{"formula": "trigonal Sc₃NbSn₂C₂", "sg": "P3m1", "xc": "DFT (r2SCAN)", "interband ε2 (0.5 eV)": 49, "interband ε2 (0.75 eV)": 32, "interband ε2 (1 eV)": 18, "interband ε2 (1.25 eV)": 21, "interband ε2 (1.5 eV)": 20, "interband ε2 (2 eV)": 20}
{"formula": "hexagonal Zr₃PdAl₃Ge₂", "sg": "P6̄2m", "xc": "DFT (r2SCAN)", "interband ε2 (3 eV)": 18, "interband ε2 (5 eV)": 11}
{"formula": "orthorhombic Ti₃NbSn₂", "sg": "Cmmm", "xc": "DFT (r2SCAN)", "interband ε2 (3 eV)": 16, "interband ε2 (5 eV)": 11}
{"formula": "tetragonal La₄MgIn₃", "sg": "I4/mmm", "xc": "DFT (r2SCAN)", "interband ε2 (0.5 eV)": 23, "interband ε2 (0.75 eV)": 33, "interband ε2 (1 eV)": 45, "interband ε2 (1.25 eV)": 40, "interband ε2 (1.5 eV)": 28, "interband ε2 (2 eV)": 21}
{"formula": "Cu15Al4Ge", "sg": "P4/mmm", "xc": "DFT (r2SCAN)", "interband ε2 (3 eV)": 11, "interband ε2 (5 eV)": 6.8}
{"formula": "tetragonal Y₅AlS₄", "sg": "I4/m", "xc": "DFT (r2SCAN)", "interband ε2 (3 eV)": 6.9, "interband ε2 (5 eV)": 4.7}
{"formula": "tetragonal BaZn₄", "sg": "I4/mmm", "xc": "DFT (r2SCAN)", "interband ε2 (3 eV)": 7.7, "interband ε2 (5 eV)": 4.1}
{"formula": "tetragonal CaPd₂Au", "sg": "P4/mmm", "xc": "DFT (r2SCAN)", "interband ε2 (0.5 eV)": 0.08, "interband ε2 (0.75 eV)": 4.5, "interband ε2 (1 eV)": 7.1, "interband ε2 (1.25 eV)": 14, "interband ε2 (1.5 eV)": 19, "interband ε2 (2 eV)": 19}
{"formula": "rhombohedral SrPdGaAl", "sg": "R3m", "xc": "DFT (r2SCAN)", "interband ε2 (0.5 eV)": 44, "interband ε2 (0.75 eV)": 31, "interband ε2 (1 eV)": 21, "interband ε2 (1.25 eV)": 14, "interband ε2 (1.5 eV)": 8.3, "interband ε2 (2 eV)": 5.2}
{"formula": "Mg3Pd12Cu", "sg": "P4/mmm", "xc": "DFT (r2SCAN)", "interband ε2 (0.5 eV)": 85, "interband ε2 (0.75 eV)": 54, "interband ε2 (1 eV)": 29, "interband ε2 (1.25 eV)": 22, "interband ε2 (1.5 eV)": 20, "interband ε2 (2 eV)": 15}
{"formula": "tetragonal Hf₄CrZn₃", "sg": "P4/mmm", "xc": "DFT (r2SCAN)", "interband ε2 (0.5 eV)": 37, "interband ε2 (0.75 eV)": 34, "interband ε2 (1 eV)": 25, "interband ε2 (1.25 eV)": 25, "interband ε2 (1.5 eV)": 23, "interband ε2 (2 eV)": 24}
{"formula": "monoclinic Zn₆Ga₅Al", "sg": "C2/m", "xc": "DFT (r2SCAN)", "interband ε2 (3 eV)": 13, "interband ε2 (5 eV)": 1.8}
{"formula": "Y2Ni2Al", "sg": "Immm", "xc": "DFT (r2SCAN)", "interband ε2 (0.5 eV)": 67, "interband ε2 (0.75 eV)": 44, "interband ε2 (1 eV)": 37, "interband ε2 (1.25 eV)": 27, "interband ε2 (1.5 eV)": 21, "interband ε2 (2 eV)": 18}
{"formula": "YMgRhSi2", "sg": "C2/m", "xc": "DFT (r2SCAN)", "interband ε2 (0.5 eV)": 34, "interband ε2 (0.75 eV)": 29, "interband ε2 (1 eV)": 25, "interband ε2 (1.25 eV)": 19, "interband ε2 (1.5 eV)": 17, "interband ε2 (2 eV)": 18}
{"formula": "Pd8Ga", "sg": "I4/mmm", "xc": "DFT (r2SCAN)", "interband ε2 (3 eV)": 9.5, "interband ε2 (5 eV)": 5.5}
{"formula": "Sc2Ni4Pd2B", "sg": "P4/mmm", "xc": "DFT (r2SCAN)", "interband ε2 (3 eV)": 16, "interband ε2 (5 eV)": 6.8}
{"formula": "orthorhombic Ba₂GaSi₃", "sg": "Fmmm", "xc": "DFT (r2SCAN)", "interband ε2 (3 eV)": 11, "interband ε2 (5 eV)": 8.7}
{"formula": "monoclinic BaMg₃Ag", "sg": "P2₁/m", "xc": "DFT (r2SCAN)", "interband ε2 (3 eV)": 6.3, "interband ε2 (5 eV)": 1.8}
{"formula": "hexagonal TiCuAl", "sg": "P6̄2m", "xc": "DFT (r2SCAN)", "interband ε2 (0.5 eV)": 40, "interband ε2 (0.75 eV)": 27, "interband ε2 (1 eV)": 34, "interband ε2 (1.25 eV)": 41, "interband ε2 (1.5 eV)": 26, "interband ε2 (2 eV)": 22}
{"formula": "tetragonal LaNiZn₂Ga", "sg": "P4/mmm", "xc": "DFT (r2SCAN)", "interband ε2 (0.5 eV)": 40, "interband ε2 (0.75 eV)": 28, "interband ε2 (1 eV)": 21, "interband ε2 (1.25 eV)": 17, "interband ε2 (1.5 eV)": 22, "interband ε2 (2 eV)": 22}
{"formula": "ScHf4C3N2", "sg": "R-3m", "xc": "DFT (r2SCAN)", "interband ε2 (0.5 eV)": 30, "interband ε2 (0.75 eV)": 17, "interband ε2 (1 eV)": 6.3, "interband ε2 (1.25 eV)": 3.9, "interband ε2 (1.5 eV)": 7.2, "interband ε2 (2 eV)": 6.1}
{"formula": "tetragonal CrZnAl₂", "sg": "P4/mmm", "xc": "DFT (r2SCAN)", "interband ε2 (0.5 eV)": 33, "interband ε2 (0.75 eV)": 19, "interband ε2 (1 eV)": 16, "interband ε2 (1.25 eV)": 19, "interband ε2 (1.5 eV)": 24, "interband ε2 (2 eV)": 19}
{"formula": "hexagonal Sc₃RhAl₃Sn₂", "sg": "P6̄2m", "xc": "DFT (r2SCAN)", "interband ε2 (3 eV)": 20, "interband ε2 (5 eV)": 9.4}
{"formula": "MgCu2-type GdAl₂", "xc": "DFT (r2SCAN)", "interband ε2 (3 eV)": 17, "interband ε2 (5 eV)": 8.5}